Mn5Ta4W (P4/mmm) was studied in r2SCAN, where its average net Bader charge per Ta atom equals 0.76 e, its average net Bader charge per W atom equals 0.04 e and its average net Bader charge per Mn atom equals -0.62 e.

Within r2SCAN, Ca2Cu2Zn3 (C2/m) is found to have an average net Bader charge per Ca atom of 1.33 e, an average net Bader charge per Cu atom of -0.74 e and an average net Bader charge per Zn atom of -0.40 e.